Simulation summary

Calculations on C2 In1 Nb2 Ta1 (P6₃/mmc, no. 194) with r²SCAN yield a cell volume of 169.6 Å³ and a number of formula units Z of 2.

Calculations on Ti2SeS2 (C2/m) with r²SCAN yield a cell volume (Z = 4) of 371.2 Å³ and a volume per atom of 18.56 Å³.

Calculations on Al1 Ba3 Ge1 Sn2 (Imm2, no. 44) with HISS yield a cell volume (14 atoms) of 487.0 Å³.

Calculations on O9 Pb3 Sc4 (R-3m, no. 166) with MACE-MPA-0+D3(BJ) (machine-learned potential) yield a cell volume (hexagonal axes, Z = 3) of 673.2 Å³ and a volume per atom of 14.03 Å³.

With rVV10, we obtain for carbon diselenide (P-3m1, no. 164) a cell volume of 52.89 Å³ and a number of atoms in the cell of 3.

Calculations on In5N2Sb3 (R3m) with PET-OMat-S (machine-learned potential) yield a cell volume (hexagonal axes, 30 atoms) of 817.3 Å³.

Calculations on HfTiO4 (P-4m2) with r²SCAN yield a cell volume (6 atoms) of 62.33 Å³ and a volume per atom of 10.39 Å³.

With PET-OMat-S+D3(BJ) (machine-learned potential), we obtain for cesium hexafluorotitanate (P-3m1, no. 164) a cell volume (9 atoms) of 169.6 Å³.